Computed values

When YCo2B2 (Fddd) is calculated with r2SCAN, the volume of the conventional unit cell is 475.6 Å³ and the number of formula units Z is 8.